Simulation summary

| crystal | space group | case | method | mobility of electrons in the cell [cm²/(V s)] | mobility of holes in the cell [cm²/(V s)] |
|---|---|---|---|---|---|
| ordered ZnSe0.5S0.5 | I-42d, No. 122 | light: 405, lifetime: 1, gap: HSE06, bands: semilocal | AMSET (on r²SCAN's bands) | 359.6 | 33.9 |